Computed values

Q: What does r2SCAN+rVV10 give for KScPuBr6 [P-31c, no. 163]?
A: The cell volume (Z = 2) is 623.2 Å³ and the volume per atom is 34.62 Å³.